Computed values

Formula; Space group; Theory; DOS at EF [per eV per atom]
NbW2B4; Immm, no. 71; r²SCAN; 0.30